According to DFT-PBEsol, CuK₂RbSe₂ (No. 139) has an electron effective mass m* of 0.37 m_e.
At the DFT (r2SCAN) level, the (1 1 0) facet of AgAuMg₂ (No. 225) (18.5 Å thick film) shows a D(E) averaged from about 0.2 eV below to about 0.2 eV above E_F of 0.290 states/eV per atom.
At the MACE-MPA-0 (machine-learned potential) level, Al₄Co₂Ir₃Rh (No. 38) (remark: without LO-TO splitting) shows a maximum zone-center phonon frequency (no LO-TO splitting) of 312 cm-1.
At the r2SCAN+U+rVV10 level, BrHMnO (No. 12) shows a mean atomic spin moment of manganese including its induced spin density of 5 Bohr magnetons.
At the DFT-PBEsol level, ordered Al₀.₆₂₅Ga₀.₃₇₅P₀.₅As₀.₅ (No. 1) (-4.5% strain along [100], no Poisson relaxation) shows a mean NN distance of 2.470 angstrom, a minimum distance from As to its nearest neighbors of 2.517 angstrom and a largest As–ligand distance in the first coordination shell of 2.683 angstrom.
According to r2SCAN with HSE06 band edges, Mn on Sn's site in Sr6SnO8 (Fm-3m) (remark: further charges may be stable) has a (+1/+2) defect level above the top of the valence band of 0.40 eV, a (+1/+2) defect level below the bottom of the conduction band of 3.56 eV, a (0/+1) defect level above the top of the valence band of 0.77 eV and a donor ionization energy (0/+1) of 3.20 eV.
According to DFT-PBEsol, ordered In₀.₂Ga₀.₂Al₀.₆P (No. 44) (+1% (001) biaxial strain) has a min. optical phonon freq. at Γ (imag. as negative) of 64.72 cm-1, a one-third of the trace of the high-frequency dielectric tensor of 9.305 and a directionally averaged long-wavelength refractive index of 3.050.
At the r2SCAN+rVV10 level, BiGaSn₂ (No. 123) shows a Ga 4s contribution to N(E_F) in states per eV per Ga atom of 0.11, a Ga 4p contribution to N(E_F) in states per eV per Ga atom of 0.20, a Sn 5s contribution to N(E_F) in states per eV per Sn atom of 0.065, a Sn 5p contribution to N(E_F) in states per eV per Sn atom of 0.35, a Bi 6s contribution to N(E_F) in states per eV per Bi atom of 0.032 and a Bi 6p contribution to N(E_F) in states per eV per Bi atom of 0.45.
At the DFT (r2SCAN) level, InNiRhZn (No. 216) shows a Ni 3d contribution to N(E_F) in states per eV per Ni atom of 0.72, a Rh 4d contribution to N(E_F) in states per eV per Rh atom of 0.65, a Zn 3d contribution to N(E_F) in states per eV per Zn atom of 0.009, an In 5s contribution to N(E_F) in states per eV per In atom of 0.034 and an In 5p contribution to N(E_F) in states per eV per In atom of 0.39.
At the PBEsol+DMFT level, neutral antisite chromium on the zirconium sublattice in CrN₆Ti₃Zr₂ (No. 12) (supercell size: 24 atoms) shows a largest long-lived d-shell local moment in the paramagnetic state of 2.121 Bohr magnetons and a largest instantaneous d-shell magnetic moment of 2.572 Bohr magnetons.
According to DFT (r2SCAN), amorphous W51B36Zr13 (remark: a learned potential made the glass; this method failed its lab check) has a thermal conductivity at 300 K of 4.28 W/m-K, an electronic thermal conductivity at 300 K of 3.78 W/m-K and a lattice thermal conductivity at 300 K of 0.50 W/m-K.
According to r2SCAN+rVV10, amorphous Sb16Se50Te34 (remark: a learned potential made the glass) has a harmonic specific heat at 500 K of 0.241 J g⁻¹ K⁻¹ and a harmonic specific heat at 600 K of 0.242 J g⁻¹ K⁻¹.
At the hybrid DFT (HSE06) level, a boron monovacancy in BLi₃N₂ (No. 14) shows a (+2/+3) defect level above the top of the valence band of 0.34 eV, a (+2/+3) defect level below the bottom of the conduction band of 4.36 eV, a (+1/+2) defect level above the top of the valence band of 1.47 eV, a (+1/+2) defect level below the bottom of the conduction band of 3.23 eV, a (0/+1) defect level above the top of the valence band of 2.67 eV and a donor ionization energy (0/+1) of 2.04 eV.
At the DFT (r2SCAN) level, Li2Nd2Ge3 (Cmcm) shows a formation energy of -0.8 eV/atom.
According to r2SCAN+rVV10, Sr4CaS5 (I4/mmm) (at 600 K) has an a-axis κ_ph within one 100 nm crystallite of 3.2 W/m-K, a lattice thermal conductivity along the b axis within a single 100 nm grain of 3.2 W/m-K and a lattice thermal conductivity along the c axis within a single 100 nm grain of 2.0 W/m-K.
According to r2SCAN+U, FeAlRh2O6 (R3) has a spin-spiral energy gain over the lowest collinear state of 0.0 meV per magnetic atom, a fraction of the spin-twist energy cost canceled by competing exchange interactions of 15 %, a spin-spiral turn angle between the closest neighbors that turn, measured from collinear alignment of 0.00 deg and a twist rate of the spin spiral of 0 ° per nm.
At the r2SCAN+SOC level, AuGaS2 (I-42d) (remark: doubtful: the gap is so narrow that the bands may be inverted) shows an electron effective mass m* of 0.07 m_e.
According to r2SCAN+U, CrO₆TeTm (No. 163) has a square root of the per-axis mean-square displacement (MSD) of Tm at 298 K of 0.064 angstrom, a square root of the per-axis mean-square displacement (MSD) of Cr at 298 K of 0.057 angstrom, a square root of the per-axis mean-square displacement (MSD) of Te at 298 K of 0.052 angstrom and a square root of the per-axis mean-square displacement (MSD) of O at 298 K of 0.073 angstrom.
At the r2SCAN shifted to the HSE06 gap level, Li₂O₆PuTl (No. 146) shows a RI at 589 nm (polarization ⊥ c) of 2.61 and a refractive index n in the crystallographic c direction at λ = 589 nm of 2.63.
At the DFT (r2SCAN) level, CaLaSn6 (P4/mmm) shows a mean atomic volume of 27 Å³/atom.
According to MS-PBEl, Cu₆InMg₂Sc₃ (No. 71) has a D(E) averaged from about 0.4 eV below to about 0.4 eV above E_F of 0.530 states/eV per atom.
At the r2SCAN+rVV10 level, C₁₄H₁₁O₄Rb (No. 15) shows a theoretical energy band gap of 3.9 eV.
According to DFT (r2SCAN), Ba₂BiPd₆ (No. 12) has an Im ε_inter at ħω = 3 eV of 10 and an Im ε_inter at ħω = 5 eV of 6.6.
At the hybrid DFT (HSE06) level, the (0 1 0) facet of ordered In₀.₅Al₀.₅N (No. 33) (10.0 Å thick film) shows a theoretical energy band gap of 2.4 eV. In experiments on In0.5Al0.5N (alloy, wurtzite, P63mc), the optical gap is 2.56 eV (film, sputtered on sapphire, degenerate n-type 10^20-10^21 cm-3, Burstein-Moss shifted).